First-principles data

r2SCAN+rVV10 gives SnTe2Se (Cmcm) a Sn 5s PDOS at EF (states/eV/Sn atom) of 0.17, a Sn 5p PDOS at EF (states/eV/Sn atom) of 0.084, a Te 5s PDOS at EF (states/eV/Te atom) of 0.023, a Te 5p PDOS at EF (states/eV/Te atom) of 0.40 and a Se 4p PDOS at EF (states/eV/Se atom) of 0.31.

r2SCAN meta-GGA predicts that TiPd2Pt5 (Pbam) has a Ti 3d PDOS at EF (states/eV/Ti atom) of 0.29, a Pd 4d PDOS at EF (states/eV/Pd atom) of 0.86 and a Pt 5d PDOS at EF (states/eV/Pt atom) of 0.80.

r2SCAN+rVV10 predicts that Ba2ZnBi3 (Pmm2) has a Ba 5d PDOS at EF (states/eV/Ba atom) of 0.47, a Zn 3d PDOS at EF (states/eV/Zn atom) of 0.007, a Bi 6s PDOS at EF (states/eV/Bi atom) of 0.051 and a Bi 6p PDOS at EF (states/eV/Bi atom) of 0.56.

r2SCAN meta-GGA predicts that Ce6PuCoSn2 (Fm-3m) has a Ce 5d PDOS at EF (states/eV/Ce atom) of 0.24, a Ce 4f PDOS at EF (states/eV/Ce atom) of 0.51, a Pu 6d PDOS at EF (states/eV/Pu atom) of 0.11, a Pu 5f PDOS at EF (states/eV/Pu atom) of 0.40, a Co 3d PDOS at EF (states/eV/Co atom) of 0.029 and a Sn 5s PDOS at EF (states/eV/Sn atom) of 0.009.

r2SCAN meta-GGA gives Mg4Rh5Ir (P4/mmm) a Rh 4d PDOS at EF (states/eV/Rh atom) of 0.67 and an Ir 5d PDOS at EF (states/eV/Ir atom) of 1.43.

r2SCAN meta-GGA gives La4Pd9Al24 (P-1) a La 5d PDOS at EF (states/eV/La atom) of 0.43, a La 4f PDOS at EF (states/eV/La atom) of 0.044, a Pd 4d PDOS at EF (states/eV/Pd atom) of 0.083 and an Al 3p PDOS at EF (states/eV/Al atom) of 0.17.

r2SCAN meta-GGA predicts that Sc4Pd2Ag (R-3m) has a Sc 3d PDOS at EF (states/eV/Sc atom) of 0.86, a Pd 4d PDOS at EF (states/eV/Pd atom) of 0.14 and an Ag 4d PDOS at EF (states/eV/Ag atom) of 0.10.

r2SCAN meta-GGA predicts that HfTa2Sn (P21/m) has a Hf 5d PDOS at EF (states/eV/Hf atom) of 0.70, a Ta 5d PDOS at EF (states/eV/Ta atom) of 0.66, a Sn 5s PDOS at EF (states/eV/Sn atom) of 0.008 and a Sn 5p PDOS at EF (states/eV/Sn atom) of 0.10.